Simulation summary

At the PBE+D3(BJ) level, YCI (C2/m) shows a unit cell volume of 287.8 Å³ and a number of formula units Z of 4.

At the r²SCAN level, scheelite-type erbium orthovanadate shows a unit cell volume of 275.3 Å³ and a number of atoms in the cell of 24.

According to GGA-PBEsol, HfZr3VO10 (R3m) has a unit cell volume (hexagonal axes, 45 atoms) of 465.7 Å³.

According to SevenNet-l3i5 (machine-learned potential), BiGaS4 (Cmmm) has a unit cell volume (Z = 2) of 280.0 Å³.

At the PET-MAD-S 1.6 (machine-learned potential) level, CHf3N3Ti (Cm) shows a unit cell volume (Z = 2) of 181.6 Å³.

According to r²SCAN, PbSrTm (I4/mmm) has a unit cell volume of 407.5 Å³ and a number of formula units Z of 4.

At the GGA-PBEsol level, Mn2P2Sr (P-3m1) shows a unit cell volume (Z = 1) of 87.27 Å³.

According to MACE-MPA-0 (machine-learned potential), body-centered cubic tantalum has a unit cell volume (2 atoms) of 36.55 Å³ and a volume per atom of 18.27 Å³.

At the GGA-PBEsol level, As2GaIn4Sb3 (Cm) shows a unit cell volume (20 atoms) of 613.1 Å³.

According to r²SCAN, AgSbZr (Pnma) has a unit cell volume (12 atoms) of 255.9 Å³.

At the r2SCAN+rVV10 level, TiMnOsAl (F-43m) shows a unit cell volume (Z = 4) of 223.7 Å³.

At the r²SCAN level, AlMnRu2 (Fm-3m) shows a unit cell volume of 210.2 Å³ and a number of formula units Z of 4.

According to r2SCAN+rVV10, AsCl6KSr (P312) has a unit cell volume of 274.7 Å³ and a number of formula units Z of 1.

According to MS-B86bl, Cd3MgSSeTe2 (Cm) has a unit cell volume of 492.1 Å³, a number of formula units Z of 2 and a volume per atom of 30.76 Å³.

According to GGA-PBE, NaAgClBr (R3m) has a unit cell volume (hexagonal axes, 12 atoms) of 298.3 Å³ and a volume per atom of 24.86 Å³.

According to DFT-LDA, AsO4Rh (Cmmm) has a unit cell volume of 117.1 Å³ and a number of formula units Z of 2.

At the r2SCAN+rVV10 level, 4H-indium nitride shows a unit cell volume of 123.8 Å³ and a number of formula units Z of 4.

At the GGA-PBEsol level, Ti3Nb3Au2 (R32) shows a unit cell volume (hexagonal axes, 24 atoms) of 398.6 Å³.

According to GGA-PBE, Cs2SnF6 (cesium hexafluorostannate) (P-3m1) has a unit cell volume (Z = 1) of 186.3 Å³.

At the r²SCAN level, CoAu2CuSn4 (P2/m) shows a unit cell volume (8 atoms) of 159.1 Å³ and a volume per atom of 19.89 Å³.

According to HSE, MoSe12W3 (R-3) has a unit cell volume (hexagonal axes) of 1039 Å³, a number of formula units Z of 3 and a volume per atom of 21.65 Å³.

According to r2SCAN+D3(BJ), ReSTe3V (P3m1) has a unit cell volume (Z = 1) of 136.5 Å³.

According to GGA-PBEsol, rocksalt cadmium telluride (Fm-3m) has a unit cell volume (Z = 4) of 215.4 Å³ and a volume per atom of 26.92 Å³.

According to PET-OMat-S (machine-learned potential), Ir2InB (Cmcm) has a unit cell volume (Z = 4) of 225.2 Å³.

According to r2SCAN+SOC, AgAl6Ca (P4/mmm) has a unit cell volume (Z = 1) of 159.0 Å³.

At the AM05 level, Ba4Mg3Cu (P4/mmm) shows a unit cell volume (Z = 1) of 294.9 Å³.

According to r2SCANh, Be15MgS8Te8 (C2) has a unit cell volume (64 atoms) of 1192 Å³.

At the r2SCAN+rVV10 level, BaAu2BiSb (P4/nmm) shows a unit cell volume (10 atoms) of 273.6 Å³.

At the r2SCAN+SOC level, Au2GaLaTi (I-4m2) shows a unit cell volume (10 atoms) of 211.9 Å³.

At the PBEsol+U level, GdGePt3 (P4mm) shows a unit cell volume (Z = 1) of 92.16 Å³ and a volume per atom of 18.43 Å³.

According to r2SCAN+rVV10, HPU (P-6m2) has a unit cell volume (3 atoms) of 47.34 Å³.

At the r²SCAN level, Ba2IrO12Rh3 (R3m) shows a unit cell volume (hexagonal axes) of 749.5 Å³ and a number of atoms in the cell of 54.